r2SCAN+rVV10 gives R-3 Y6WO12(11-20) on P63/mmc MoS2(0001) an ideal work of separation (W$_{sep}$) of 0.455 J/m2, a shortest interfacial contact distance of 2.92 Å and an interface dipole potential of -0.564 eV.
r2SCAN+rVV10 predicts that monoclinic arsenic triselenide (010)/chalcopyrite zinc tin antimonide (110) has an ideal work of separation (W$_{sep}$) of 0.41 J/m2, a shortest interfacial contact distance of 2.62 Å and an interface dipole potential of 0.21 eV.